Simulation summary

[DFT (r2SCAN)] Tb/CdS(10-10) stack: interface energy = -4.41 J m⁻²
[DFT (r2SCAN)] Hf2Au/diamond(001) stack: interface energy = 3.04 J m⁻²
[DFT (r2SCAN)] Re2P/Si(110) stack: interface energy = 1.24 J m⁻²
[DFT (r2SCAN)] MoIr3/SiGe(110) stack: interface energy = 0.98 J m⁻²
[DFT (r2SCAN)] MoIr on AlGaSb2(110): interface energy = 0.67 J m⁻²
[DFT (r2SCAN)] MgGa2/ZnO(000-1) stack: interface energy = -2.53 J m⁻²
[DFT (r2SCAN)] LaCu2/ZnO(10-10) stack: interface energy = -3.03 J m⁻²
[DFT (r2SCAN)] Ta on H-terminated diamond(111): interface energy = 1.56 J m⁻²